Crystal; Space group; Theory; Volume [Å³/atom]
Ba3CuTa2O9; C2/m; DFT-r2SCAN; 13.7
YNiRuGa2; No. 119; DFT-r2SCAN; 17.0
half-Heusler ZrIrAs; F-43m; DFT-r2SCAN; 19.1
Zn3SnO; No. 221; DFT (LDA); 15.0
CuBi3O6; P2/m; MACE-MPA-0 (machine-learned potential); 15.2
Y4Ir13Si9; No. 59; DFT-r2SCAN; 15.7
Sr2MnN3; Cmcm; DFT-r2SCAN; 16.2
Ba2AgAu3Al4; P-4m2; DFT-r2SCAN; 22.8
KMnAs; No. 129; r²SCAN+rVV10; 24.2
BaMg4Ag; No. 51; DFT-r2SCAN; 27.8
CrCoSi; No. 62; DFT-r2SCAN; 12.0
ordered Mg0.25Cd0.75Se0.25Te0.75; No. 8; PET-OMAD-S+D3(BJ) (machine-learned potential); 31.1